DFT results

Calculations on H1 La2 O2 P1 [Imm2] with Meep, on r2SCAN+D4 with the gap of HSE06 yield a WGP ER (λ = 193 nm) of 37.3 dB and an optical transmission through the wire-grid polarizer (WGP) at 193 nm of 24 %.
Calculations on NaCa3Gd4Ti3Ta4NbO28 [P1] with Meep, on r2SCAN with the gap of HSE06 yield a WGP ER (λ = 193 nm) of 36.3 dB and an optical transmission through the wire-grid polarizer (WGP) at 193 nm of 24 %.
With Meep, on r2SCAN+U with the gap of HSE06, we obtain for As2 Cu5 O10 [P-1] a WGP ER (λ = 193 nm) of 11.9 dB and an optical transmission through the wire-grid polarizer (WGP) at 193 nm of 49 %.
With Meep, on r2SCAN with the gap of HSE06, we obtain for Cu1 I3 In1 Li1 [Cmcm] a WGP ER (λ = 193 nm) of 29.0 dB and an optical transmission through the wire-grid polarizer (WGP) at 193 nm of 27 %.